First-principles data

## HfTiO4 (P-1), Cl on O's site, site 2i at 0.22 0.08 0.88, in the growth that favours it most
r2SCAN with HSE06 band edges results
remark: further charges may be stable
formation energy (EF = Eg/2): 0.55 eV

## cubic ZrSr6O8 (#225), point defect H_i, under the most favorable growth conditions for the defect
r2SCAN with HSE06 band edges results
formation energy (EF = Eg/2): 0.61 eV

## CaGeO3 perovskite (Pnma), interstitial O, in the growth that favours it most
r2SCAN with HSE06 band edges results
remark: further charges may be stable
formation energy (EF = Eg/2): 3.71 eV

## pyrite PtP2, point defect Si_P, under the most favorable growth conditions for the defect
r2SCAN with HSE06 band edges results
formation energy (EF = Eg/2): -0.01 eV

## rhombohedral Re6Se7I4 (#161), point defect V_I, 6a site at x = 0, y = 0, z = 0.14, in equilibrium with the competing phases the host would decompose into
r2SCAN+rVV10 with HSE06 band edges results
remark: further charges may be stable
formation energy (EF = Eg/2): 1.66 eV

## monoclinic BaSiP2O8 (#12), point defect V_Si, under the most favorable growth conditions for the defect
r2SCAN with HSE06 band edges results
remark: further charges may be stable
formation energy (EF = Eg/2): 4.11 eV

## anosovite-type Ta3N5, point defect H_N, Wyckoff site 8f, x = 0, y = 0.05, z = 0.12, chemical potentials fixed by the decomposition phases
r2SCAN with HSE06 band edges results
remark: further charges may be stable
formation energy (EF = Eg/2): 0.25 eV

## CaPdP2O7 (Imma), N on O's site, site 4e at 0 0.25 0.66, in the growth that favours it most
r2SCAN with HSE06 band edges results
remark: further charges may be stable
formation energy (EF = Eg/2): 3.36 eV

## Ba3SiO5 (I4/mcm), Ba vacancy, site 8h at 0.18 0.68 0, in the growth that favours it most
r2SCAN with HSE06 band edges results
remark: further charges may be stable
formation energy (EF = Eg/2): -0.74 eV

## Cu2CdSiSe4 (Pmn21), Cd on Cu's site, in the growth that favours it most
r2SCAN with HSE06 band edges results
remark: further charges may be stable
formation energy (EF = Eg/2): 0.67 eV

## 15R-ZnS (R3m), S on Zn's site, site 3a at 0 0 0, in the growth that favours it most
r2SCAN with HSE06 band edges results
formation energy (EF = Eg/2): 2.40 eV

## tetragonal ordered Cd0.2Zn0.8O (#119), point defect Dy_Cd, under the most favorable growth conditions for the defect
r2SCAN with HSE06 band edges results
formation energy (EF = Eg/2): -0.37 eV

## orthorhombic SnAg2Se3 (#44), point defect Ag_Sn, under the most favorable growth conditions for the defect
r2SCAN+rVV10 with HSE06 band edges results
formation energy (EF = Eg/2): 1.51 eV

## CaY2O4 (Cmcm), Li on Ca's site, in the growth that favours it most
r2SCAN with HSE06 band edges results
formation energy (EF = Eg/2): 0.41 eV

## monoclinic CdAg2SiSe3S (#8), point defect V_Cd, under the most favorable growth conditions for the defect
r2SCAN+rVV10 with HSE06 band edges results
remark: further charges may be stable
formation energy (EF = Eg/2): 0.56 eV

## rhombohedral TiSrO3 (#167), point defect N_O, under the most favorable growth conditions for the defect
r2SCAN with HSE06 band edges results
remark: further charges may be stable; By its imaginary polar vibration the perfect crystal would distort at 0 K, and these numbers are for the undistorted form
formation energy (EF = Eg/2): 1.86 eV